Calculated properties

1. ZnHfN2 (space group Pna21): HSE cell volume 215.8 Å³, number of formula units Z 4, volume per atom 13.49 Å³
2. Cs2Zn3TeS3 (space group C2/m): r2SCAN+rVV10 volume of the unit cell (Z = 4) 983.2 Å³, volume per atom 27.31 Å³
3. YScN2 (space group I41/amd): PET-OMat-S+D3(BJ) (machine-learned potential) cell volume V (Z = 4) 205.7 Å³, volume per atom 12.85 Å³
4. ordered Ga0.5Al0.5N (space group Pna21): r2SCAN+rVV10 cell volume V 173.3 Å³, number of atoms in the cell 16
5. TiIrZnAl (space group F-43m): PET-OMat-S (machine-learned potential) unit cell volume 234.2 Å³, number of atoms in the cell 16
6. ordered Ga1.5In0.5O3 (space group Cm): SevenNet-l3i5 (machine-learned potential) conventional cell volume (20 atoms) 237.8 Å³
7. TiTa2NbN4 (space group R3m): PET-MAD-S 1.6 (machine-learned potential) unit cell volume (hexagonal axes, 24 atoms) 251.7 Å³
8. Pb5STe3Se (space group Imm2): BLYP cell volume V 728.9 Å³, number of formula units Z 2